Computed values

compound & space group & case & method & remark & result & experiment \\
\hline
HfTlLiF$_6$ & P-31c & - & r²SCAN & - & mean Bader charge (Li) 0.92 e; mean Bader charge (Tl) 0.93 e; mean Bader charge (Hf) 2.89 e; mean Bader charge (F) -0.79 e & - \\
SrPtAgGa2 & P4/nmm & (100) surface, 8.8 Å film & r2SCAN+SOC & - & work function 3.66 eV & - \\
Ag$_2$Na & Fd-3m & - & r²SCAN & - & net magnetic moment 0.00 μB/atom & - \\
AlGaMgTe$_4$ & I-4 & at 300 K & r2SCAN+rVV10 & - & lattice thermal conductivity within one 100 nm grain (a) 2.2 W/(m K); lattice thermal conductivity within one 100 nm grain (b) 2.2 W/(m K); lattice thermal conductivity within one 100 nm grain (c) 3.0 W/(m K) & - \\
Y4GeSe2 & Cmcm & - & r2SCAN+rVV10 & - & states at the Fermi level 0.50 per eV per atom & - \\
Cu2MgSnTe4 & I-4 & at 300 K & r2SCAN+rVV10 & - & median free path (heat carriers) 140 nm; median speed (heat carriers) 1.8 km/s; median lifetime (heat carriers) 76 ps & - \\
NbMn4Fe & F-43m & - & r²SCAN & - & plasma frequency 2.29 eV; rms Fermi velocity 1.99 ×10⁵ m/s; resistivity times mean free path 19.7 ×10⁻¹⁶ Ω m² & - \\
Ba$_2$Si & Pnma & lanthanum substitutional on barium (La$_{Ba}$), site 4c at 0.15 0.25 0.58 & HSE06 & further charges may be stable & transition level above valence band (+1/0) 0.30 eV; transition level below conduction band (+1/0) 0.00 eV & - \\
TeOF2 & P21 & (001) surface, ending in F over Te & r²SCAN & - & surface energy 0.14 J/m2 & - \\
Pt$_2$Cr & Cmcm & - & vdW-DF-cx & doubtful: it includes the strain energy of another functional's geometry & formation energy -0.14 eV/atom & - \\
YbCa$_2$AsCl$_3$ & P4/mmm & - & r2SCAN+rVV10 & - & volume 26.3 Å³/atom & - \\
Tl3Pm2YSe6 & C2/m & - & r2SCAN+rVV10 & - & electron density of states mass 2.7 m_e; effective density of conduction states at 300 K 1.1e+20 per cm³; distance to the next conduction band 0.14 eV; hole mass 0.28 m_e; hole density of states mass 0.30 m_e; effective density of valence states at 300 K 4.1e+18 per cm³ & - \\
CuNiCoTi & P4mm & - & mBEEF & - & net magnetic moment 0.15 μB/atom & - \\
AgYSe$_2$ & Cm & - & r2SCAN shifted to the HSE06 gap & - & calculated onset above band gap 1.01 eV; onset of direct absorption at 10 per μm 3.01 eV; direct absorption at 589 nm 0.00 per μm; efficiency of an ideal solar cell 0.5 μm thick by direct absorption 6.5 % & - \\
Pd3Au2In2 & R-3m & - & r²SCAN & - & unscreened plasma energy of free electrons 6.82 eV; least unscreened plasma energy over polarisations 6.09 eV; plasmonic quality −ε1/ε2 at 633 nm 0.83; sunlight absorbed by an opaque piece 29 %; daylight through a 10 nm film 42 %; width of hyperbolic range 0.00 eV & - \\
α-Sn$_2$P$_2$O$_7$ & - & - & r²SCAN & - & elastic constant (C44) 22.0 GPa; elastic constant (C55) 28.9 GPa; elastic constant (C66) 44.2 GPa; elastic constant (C15) 5.0 GPa; elastic constant (C25) 2.3 GPa; elastic constant (C35) 19.1 GPa & - \\
GaLi$_2$NaI$_4$ & I4/mmm & - & HSE06 & doubtful: it includes the strain energy of another functional's geometry & energy of mixing from Na3GaI4 and Li3GaI4 in the I4/mmm structure 16.74 meV/atom & - \\
ScMnZn4 & F-43m & - & r²SCAN & - & volume 15.3 Å³/atom & - \\
In3GaAs2Sb2 & C2/m & - & PET-OMat-S (machine-learned potential) & - & lowest optical phonon at the zone centre (negative if imaginary) 43.06 cm⁻¹ & - \\
Mg$_2$CaBr$_6$ & C2/m & - & r2SCAN+rVV10 & - & electrons per atom (filled shells, Br 4p) 5.7; band centre from the valence band top (filled shells, Br 4p) -1.43 eV & - \\
spinel CdTm$_2$S$_4$ & - & on the r2SCAN structure & HSE06 & 4f levels left out & calculated least direct gap 2.14 eV & optical gap = 2.4 eV (spinel, approximate, optical absorption) \\
SnMgAg$_2$Te$_4$ & I-4 & holes & r2SCAN + spin-orbit coupling & The undoped crystal's own electrons and holes change the coefficient by 10 μV/K or more up to 10¹⁸ per cm³ at 600 K and up to 10¹⁹ at 900 K, and the second set's often at heavier doping and lower temperature too. Those values, of which some even have their sign reversed, hang on the gap, and on giving electrons and holes the same relaxation time. r2SCAN usually makes a gap too narrow. HSE06 gives these bands a gap of 0.89 eV & Seebeck coefficient at 900 K (doping 1e+18 per cm³) -16 μV/K; Seebeck coefficient at 900 K (doping 1e+19 per cm³) 354 μV/K; Seebeck coefficient at 900 K (doping 1e+20 per cm³) 250 μV/K; Seebeck coefficient at 900 K (doping 1e+21 per cm³) 105 μV/K & - \\
CoMn$_2$ & I4/mmm & - & r²SCAN & - & formation energy -0.23 eV/atom & - \\
LiSb(BO3)2 & P21/c & - & HSE06 & - & calculated band gap 5.48 eV & - \\